Simulation summary

Crystal	Space group	Method	Unit cell volume (Z = 2) [Å³]
tetragonal Pd2CoF6	P42/mnm	r2SCAN+U	238.5